Calculations on Sr5PtAg (P21/m) with r2SCAN yield a ħω_p of 1.94 eV, a root mean square (RMS) electron velocity on the Fermi surface of 2.83 ×10⁵ m/s, a resistivity–mean free path product (ρλ) of 40.2 ×10⁻¹⁶ Ω m², a lowest free-carrier plasma energy of 1.63 eV, a maximum plasma frequency of 2.19 eV and a ρλ along the most favorable axis of 32.7 ×10⁻¹⁶ Ω m².

With r2SCAN, we obtain for GaRh₂Ca (P6₃/mmc) a ħω_p of 3.32 eV, a root mean square (RMS) electron velocity on the Fermi surface of 4.12 ×10⁵ m/s, a resistivity–mean free path product (ρλ) of 20.0 ×10⁻¹⁶ Ω m², a lowest free-carrier plasma energy of 2.73 eV, a maximum plasma frequency of 4.25 eV and a ρλ along the most favorable axis of 13.2 ×10⁻¹⁶ Ω m².

With r2SCAN, we obtain for ZrSi2-type LuGe₂ a ħω_p of 5.72 eV, a root mean square (RMS) electron velocity on the Fermi surface of 8.15 ×10⁵ m/s, a resistivity–mean free path product (ρλ) of 13.3 ×10⁻¹⁶ Ω m², a lowest free-carrier plasma energy of 3.91 eV, a maximum plasma frequency of 6.92 eV and a ρλ along the most favorable axis of 9.57 ×10⁻¹⁶ Ω m².

With r²SCAN+U, we obtain for Co₂CuAgF₈ (Cmmm) a ħω_p of 1.34 eV, a root mean square (RMS) electron velocity on the Fermi surface of 1.58 ×10⁵ m/s, a resistivity–mean free path product (ρλ) of 46.0 ×10⁻¹⁶ Ω m², a lowest free-carrier plasma energy of 0.60 eV, a maximum plasma frequency of 2.09 eV and a ρλ along the most favorable axis of 20.4 ×10⁻¹⁶ Ω m².

Calculations on Sc₄NaF₁₂ (I4/mmm) with r2SCAN yield a ħω_p of 1.16 eV, a root mean square (RMS) electron velocity on the Fermi surface of 1.65 ×10⁵ m/s, a resistivity–mean free path product (ρλ) of 65.4 ×10⁻¹⁶ Ω m², a lowest free-carrier plasma energy of 0.45 eV, a maximum plasma frequency of 1.38 eV and a ρλ along the most favorable axis of 48.1 ×10⁻¹⁶ Ω m².

Calculations on In₂IrCoLa₆ (I4/mmm) with r2SCAN yield a ħω_p of 3.08 eV, a root mean square (RMS) electron velocity on the Fermi surface of 3.46 ×10⁵ m/s, a resistivity–mean free path product (ρλ) of 19.7 ×10⁻¹⁶ Ω m², a lowest free-carrier plasma energy of 2.71 eV, a maximum plasma frequency of 3.24 eV and a ρλ along the most favorable axis of 18.0 ×10⁻¹⁶ Ω m².

With r2SCAN, we obtain for CoCr₃V₄ (Pmmm) a ħω_p of 4.29 eV, a root mean square (RMS) electron velocity on the Fermi surface of 4.34 ×10⁵ m/s, a resistivity–mean free path product (ρλ) of 12.8 ×10⁻¹⁶ Ω m², a lowest free-carrier plasma energy of 4.05 eV, a maximum plasma frequency of 4.43 eV and a ρλ along the most favorable axis of 11.8 ×10⁻¹⁶ Ω m².

With r2SCAN, we obtain for Ru₃Ta₂Mg (P4/mmm) a ħω_p of 2.44 eV, a root mean square (RMS) electron velocity on the Fermi surface of 4.75 ×10⁵ m/s, a resistivity–mean free path product (ρλ) of 45.8 ×10⁻¹⁶ Ω m², a lowest free-carrier plasma energy of 1.08 eV, a maximum plasma frequency of 2.89 eV and a ρλ along the most favorable axis of 33.1 ×10⁻¹⁶ Ω m².

Calculations on Sn₃Te (P4/mmm) with r²SCAN+rVV10 yield a ħω_p of 6.61 eV, a root mean square (RMS) electron velocity on the Fermi surface of 11.5 ×10⁵ m/s, a resistivity–mean free path product (ρλ) of 13.9 ×10⁻¹⁶ Ω m², a lowest free-carrier plasma energy of 6.43 eV, a maximum plasma frequency of 6.96 eV and a ρλ along the most favorable axis of 12.9 ×10⁻¹⁶ Ω m².

Calculations on Ta₂HfSb (Cmcm) with r2SCAN yield a ħω_p of 3.21 eV, a root mean square (RMS) electron velocity on the Fermi surface of 4.03 ×10⁵ m/s, a resistivity–mean free path product (ρλ) of 21.2 ×10⁻¹⁶ Ω m², a lowest free-carrier plasma energy of 1.67 eV, a maximum plasma frequency of 3.78 eV and a ρλ along the most favorable axis of 15.0 ×10⁻¹⁶ Ω m².

Calculations on Nb₂Ta (I4/mmm) with r2SCAN yield a ħω_p of 8.09 eV, a root mean square (RMS) electron velocity on the Fermi surface of 5.91 ×10⁵ m/s, a resistivity–mean free path product (ρλ) of 4.70 ×10⁻¹⁶ Ω m², a lowest free-carrier plasma energy of 7.45 eV, a maximum plasma frequency of 8.39 eV and a ρλ along the most favorable axis of 4.34 ×10⁻¹⁶ Ω m².

With r2SCAN, we obtain for Y3Pt2Au (Cmmm) a ħω_p of 6.09 eV, a root mean square (RMS) electron velocity on the Fermi surface of 7.26 ×10⁵ m/s, a resistivity–mean free path product (ρλ) of 9.97 ×10⁻¹⁶ Ω m², a lowest free-carrier plasma energy of 5.65 eV, a maximum plasma frequency of 6.34 eV and a ρλ along the most favorable axis of 9.31 ×10⁻¹⁶ Ω m².

With r2SCAN, we obtain for In₂Sr₂Ba (P4/mbm) a ħω_p of 2.73 eV, a root mean square (RMS) electron velocity on the Fermi surface of 3.89 ×10⁵ m/s, a resistivity–mean free path product (ρλ) of 27.9 ×10⁻¹⁶ Ω m², a lowest free-carrier plasma energy of 2.16 eV, a maximum plasma frequency of 3.61 eV and a ρλ along the most favorable axis of 17.6 ×10⁻¹⁶ Ω m².

With r2SCAN, we obtain for CuRh₄Sc₃ (R3̄m) a ħω_p of 4.06 eV, a root mean square (RMS) electron velocity on the Fermi surface of 4.80 ×10⁵ m/s, a resistivity–mean free path product (ρλ) of 15.9 ×10⁻¹⁶ Ω m², a lowest free-carrier plasma energy of 3.88 eV, a maximum plasma frequency of 4.14 eV and a ρλ along the most favorable axis of 15.8 ×10⁻¹⁶ Ω m².

With r2SCAN, we obtain for Ni₂BaSb₂ (C2/m) a ħω_p of 3.62 eV, a root mean square (RMS) electron velocity on the Fermi surface of 4.25 ×10⁵ m/s, a resistivity–mean free path product (ρλ) of 16.6 ×10⁻¹⁶ Ω m², a lowest free-carrier plasma energy of 2.98 eV, a maximum plasma frequency of 4.10 eV and a ρλ along the most favorable axis of 13.2 ×10⁻¹⁶ Ω m².

Calculations on V₃ScB₈ (P6/mmm) with r2SCAN yield a ħω_p of 4.29 eV, a root mean square (RMS) electron velocity on the Fermi surface of 4.55 ×10⁵ m/s, a resistivity–mean free path product (ρλ) of 12.7 ×10⁻¹⁶ Ω m², a lowest free-carrier plasma energy of 3.50 eV, a maximum plasma frequency of 4.64 eV and a ρλ along the most favorable axis of 10.5 ×10⁻¹⁶ Ω m².

With r2SCAN, we obtain for Ca2CuAu (P21/m) a ħω_p of 4.49 eV, a root mean square (RMS) electron velocity on the Fermi surface of 5.82 ×10⁵ m/s, a resistivity–mean free path product (ρλ) of 15.5 ×10⁻¹⁶ Ω m², a lowest free-carrier plasma energy of 3.70 eV, a maximum plasma frequency of 5.54 eV and a ρλ along the most favorable axis of 11.0 ×10⁻¹⁶ Ω m².

With r2SCAN, we obtain for Sc2Mo4Cu3C3 (C2/c) a ħω_p of 2.37 eV, a root mean square (RMS) electron velocity on the Fermi surface of 2.40 ×10⁵ m/s, a resistivity–mean free path product (ρλ) of 22.7 ×10⁻¹⁶ Ω m², a lowest free-carrier plasma energy of 1.79 eV, a maximum plasma frequency of 2.67 eV and a ρλ along the most favorable axis of 17.9 ×10⁻¹⁶ Ω m².

Calculations on InAuAgPd (F4̄3m) with r2SCAN yield a ħω_p of 8.29 eV, a root mean square (RMS) electron velocity on the Fermi surface of 12.2 ×10⁵ m/s and a resistivity–mean free path product (ρλ) of 8.73 ×10⁻¹⁶ Ω m².

Calculations on ordered Y₂AgIn₀.₅Al₀.₅ (R3̄m) with r2SCAN yield a ħω_p of 2.82 eV, a root mean square (RMS) electron velocity on the Fermi surface of 3.49 ×10⁵ m/s, a resistivity–mean free path product (ρλ) of 22.6 ×10⁻¹⁶ Ω m², a lowest free-carrier plasma energy of 2.81 eV, a maximum plasma frequency of 2.82 eV and a ρλ along the most favorable axis of 22.6 ×10⁻¹⁶ Ω m².

With r2SCAN, we obtain for CaSr₂ (I4/mmm) a ħω_p of 3.36 eV, a root mean square (RMS) electron velocity on the Fermi surface of 5.45 ×10⁵ m/s, a resistivity–mean free path product (ρλ) of 25.2 ×10⁻¹⁶ Ω m², a lowest free-carrier plasma energy of 3.35 eV, a maximum plasma frequency of 3.36 eV and a ρλ along the most favorable axis of 25.0 ×10⁻¹⁶ Ω m².

Calculations on AgTe2Se3 (Immm) with r²SCAN+rVV10 yield a ħω_p of 5.25 eV, a root mean square (RMS) electron velocity on the Fermi surface of 7.95 ×10⁵ m/s, a resistivity–mean free path product (ρλ) of 15.5 ×10⁻¹⁶ Ω m², a lowest free-carrier plasma energy of 4.38 eV, a maximum plasma frequency of 6.23 eV and a ρλ along the most favorable axis of 12.5 ×10⁻¹⁶ Ω m².

Calculations on Au₂PrSi₂ (I4/mmm) with r2SCAN yield a ħω_p of 5.15 eV, a root mean square (RMS) electron velocity on the Fermi surface of 9.06 ×10⁵ m/s, a resistivity–mean free path product (ρλ) of 17.1 ×10⁻¹⁶ Ω m², a lowest free-carrier plasma energy of 5.09 eV, a maximum plasma frequency of 5.19 eV and a ρλ along the most favorable axis of 16.2 ×10⁻¹⁶ Ω m².

With r2SCAN, we obtain for Al₂Ag₃Mg (P4/mmm) a ħω_p of 6.76 eV, a root mean square (RMS) electron velocity on the Fermi surface of 11.3 ×10⁵ m/s, a resistivity–mean free path product (ρλ) of 13.2 ×10⁻¹⁶ Ω m², a lowest free-carrier plasma energy of 6.23 eV, a maximum plasma frequency of 7.01 eV and a ρλ along the most favorable axis of 12.1 ×10⁻¹⁶ Ω m².